Calculated properties

## Na2RhTeO6 (No. 146)
r2SCAN results
calculated density: 4.94 g/cm3
energy above the lowest-energy combination of other phases: 7 meV atom⁻¹
E_coh: 4.06 eV per atom